Computed values

| compound | space group | system | method | result |
|---|---|---|---|---|
| CuHCl2F | Pnma | bands: r2scan | constrained RPA (on r²SCAN's bands without spin) | cRPA Hubbard U for the frontier d bands 2.7 eV; cRPA U/W ratio of the frontier d bands 4.96; energy needed to transfer an electron from one ion to another, normalized by its orbitals' broadening from hopping 6.15 |
| Li2CuO2 | Immm | bands: r2scan | constrained RPA (on r²SCAN's bands without spin) | cRPA Hubbard U for the frontier d bands 4.0 eV; cRPA U/W ratio of the frontier d bands 3.68; energy needed to transfer an electron from one ion to another, normalized by its orbitals' broadening from hopping 4.97 |
| CrF3 | I4132 | - | constrained RPA (on PBEsol's bands without spin) | cRPA Hubbard U for the frontier d bands 6.2 eV; cRPA Hund's coupling J for the frontier d bands 0.51 eV; cRPA U/W ratio of the frontier d bands 8.51; energy needed to transfer an electron from one ion to another, normalized by its orbitals' broadening from hopping 11.18 |
| RbCuF4 | I4/mcm | - | constrained RPA (on PBEsol's bands without spin) | cRPA Hubbard U for the frontier d bands 3.7 eV; cRPA Hund's coupling J for the frontier d bands 0.42 eV; cRPA U/W ratio of the frontier d bands 1.82; energy needed to transfer an electron from one ion to another, normalized by its orbitals' broadening from hopping 1.86 |